## La2Cu2In3 in C2/m
r²SCAN results
width of hyperbolic range: 0.00 eV
mean interband ε2 from 800 to 2500 nm: 46

## Sr3InO in C2/m
r²SCAN+rVV10 results
width of hyperbolic range: 0.00 eV
mean interband ε2 from 800 to 2500 nm: 23

## Ca2RuPtN in P4/mmm
r²SCAN results
width of hyperbolic range: 0.00 eV
mean interband ε2 from 800 to 2500 nm: 25

## SrMg3In4 in P4/mmm
r²SCAN results
width of hyperbolic range: 0.00 eV
mean interband ε2 from 800 to 2500 nm: 53

## SrAu3Al4 in P4/mmm
r²SCAN results
width of hyperbolic range: 0.00 eV
mean interband ε2 from 800 to 2500 nm: 31

## Sc3Al in P63/mmc
r²SCAN results
width of hyperbolic range: 0.00 eV
mean interband ε2 from 800 to 2500 nm: 29

## HfZr12Al3 in P4/mmm
r²SCAN results
width of hyperbolic range: 0.00 eV
mean interband ε2 from 800 to 2500 nm: 56

## RhAg3Zn4 in P4/mmm
r²SCAN results
width of hyperbolic range: 0.00 eV
mean interband ε2 from 800 to 2500 nm: 38